Computed values

r2SCAN predicts that Y8CSe4S3 in R-3m has a volume-normalized absorption cross section of a small nanosphere in water (400–700 nm) of 33 μm²/μm³ and a volume-normalized absorption cross section of a small nanosphere in water (700–1350 nm) of 8.3 μm²/μm³.
r2SCAN gives tetragonal Al3Pt2Ir in P4/mmm a volume-normalized absorption cross section of a small nanosphere in water (400–700 nm) of 19 μm²/μm³ and a volume-normalized absorption cross section of a small nanosphere in water (700–1350 nm) of 7.5 μm²/μm³.
r2SCAN gives cubic In4Pt13Sc6 in Im-3m a volume-normalized absorption cross section of a small nanosphere in water (400–700 nm) of 12 μm²/μm³ and a volume-normalized absorption cross section of a small nanosphere in water (700–1350 nm) of 5.7 μm²/μm³.
r2SCAN predicts that Ba3Ga4Ge2 in C2/m has a volume-normalized absorption cross section of a small nanosphere in water (400–700 nm) of 13 μm²/μm³ and a volume-normalized absorption cross section of a small nanosphere in water (700–1350 nm) of 5.5 μm²/μm³.
r2SCAN predicts that orthorhombic Zn4Au4Zr3 in Immm has a volume-normalized absorption cross section of a small nanosphere in water (400–700 nm) of 16 μm²/μm³ and a volume-normalized absorption cross section of a small nanosphere in water (700–1350 nm) of 4.8 μm²/μm³.
r2SCAN gives tetragonal Pd4Rh2La2B in P4/mmm a volume-normalized absorption cross section of a small nanosphere in water (400–700 nm) of 11 μm²/μm³ and a volume-normalized absorption cross section of a small nanosphere in water (700–1350 nm) of 2.6 μm²/μm³.
r2SCAN gives cubic ReZnRa2O6 in Fm-3m a volume-normalized absorption cross section of a small nanosphere in water (400–700 nm) of 1.3 μm²/μm³ and a volume-normalized absorption cross section of a small nanosphere in water (700–1350 nm) of 0.22 μm²/μm³.
r2SCAN predicts that tetragonal InPt9Y2 in P4/mmm has a volume-normalized absorption cross section of a small nanosphere in water (400–700 nm) of 10 μm²/μm³ and a volume-normalized absorption cross section of a small nanosphere in water (700–1350 nm) of 5.2 μm²/μm³.
r2SCAN gives tetragonal AuPt2Ca5 in I4/mcm a volume-normalized absorption cross section of a small nanosphere in water (400–700 nm) of 35 μm²/μm³ and a volume-normalized absorption cross section of a small nanosphere in water (700–1350 nm) of 6.7 μm²/μm³.
r2SCAN predicts that YSc3Se4 in Cmmm has a volume-normalized absorption cross section of a small nanosphere in water (400–700 nm) of 43 μm²/μm³ and a volume-normalized absorption cross section of a small nanosphere in water (700–1350 nm) of 8.7 μm²/μm³.
r2SCAN predicts that tetragonal CuNiNb2 in P4/mmm has a volume-normalized absorption cross section of a small nanosphere in water (400–700 nm) of 15 μm²/μm³ and a volume-normalized absorption cross section of a small nanosphere in water (700–1350 nm) of 3.8 μm²/μm³.
r2SCAN predicts that tetragonal Pt5CrSb in P4/mmm has a volume-normalized absorption cross section of a small nanosphere in water (400–700 nm) of 11 μm²/μm³ and a volume-normalized absorption cross section of a small nanosphere in water (700–1350 nm) of 3.8 μm²/μm³.
r2SCAN predicts that hexagonal Hg2Y in P6/mmm has a volume-normalized absorption cross section of a small nanosphere in water (400–700 nm) of 18 μm²/μm³ and a volume-normalized absorption cross section of a small nanosphere in water (700–1350 nm) of 6.3 μm²/μm³.
r²SCAN+rVV10 gives TiBi4 in P4/mcc a volume-normalized absorption cross section of a small nanosphere in water (400–700 nm) of 11 μm²/μm³ and a volume-normalized absorption cross section of a small nanosphere in water (700–1350 nm) of 4.6 μm²/μm³.
r2SCAN gives hexagonal La2Pd2GeBi in P-6m2 a volume-normalized absorption cross section of a small nanosphere in water (400–700 nm) of 18 μm²/μm³ and a volume-normalized absorption cross section of a small nanosphere in water (700–1350 nm) of 5.8 μm²/μm³.
r2SCAN predicts that Th3P4-type Nd3S4 has a volume-normalized absorption cross section of a small nanosphere in water (400–700 nm) of 5.7 μm²/μm³ and a volume-normalized absorption cross section of a small nanosphere in water (700–1350 nm) of 12 μm²/μm³.
r2SCAN predicts that tetragonal ZnIr2B2 in I4/mmm has a volume-normalized absorption cross section of a small nanosphere in water (400–700 nm) of 9.9 μm²/μm³ and a volume-normalized absorption cross section of a small nanosphere in water (700–1350 nm) of 5.7 μm²/μm³.
r2SCAN gives hexagonal Zn6Sc2Ca in P6/mmm a volume-normalized absorption cross section of a small nanosphere in water (400–700 nm) of 27 μm²/μm³ and a volume-normalized absorption cross section of a small nanosphere in water (700–1350 nm) of 5.4 μm²/μm³.
r2SCAN predicts that monoclinic Pt2PdGe4 in C2/m has a volume-normalized absorption cross section of a small nanosphere in water (400–700 nm) of 15 μm²/μm³ and a volume-normalized absorption cross section of a small nanosphere in water (700–1350 nm) of 4.3 μm²/μm³.
r2SCAN gives Ca4Cd3In in I4/mmm a volume-normalized absorption cross section of a small nanosphere in water (400–700 nm) of 29 μm²/μm³ and a volume-normalized absorption cross section of a small nanosphere in water (700–1350 nm) of 8.4 μm²/μm³.
r²SCAN+rVV10 gives tetragonal La4GeTe3 in I4/mmm a volume-normalized absorption cross section of a small nanosphere in water (400–700 nm) of 16 μm²/μm³ and a volume-normalized absorption cross section of a small nanosphere in water (700–1350 nm) of 13 μm²/μm³.
r2SCAN gives La2ScIr4Si3 in P-4m2 a volume-normalized absorption cross section of a small nanosphere in water (400–700 nm) of 11 μm²/μm³ and a volume-normalized absorption cross section of a small nanosphere in water (700–1350 nm) of 6.5 μm²/μm³.
r2SCAN gives cubic VTiZr2 in Fm-3m a volume-normalized absorption cross section of a small nanosphere in water (400–700 nm) of 13 μm²/μm³ and a volume-normalized absorption cross section of a small nanosphere in water (700–1350 nm) of 5.8 μm²/μm³.
r2SCAN predicts that tetragonal Zn4AuLa2Si3 in P-4m2 has a volume-normalized absorption cross section of a small nanosphere in water (400–700 nm) of 12 μm²/μm³ and a volume-normalized absorption cross section of a small nanosphere in water (700–1350 nm) of 4.6 μm²/μm³.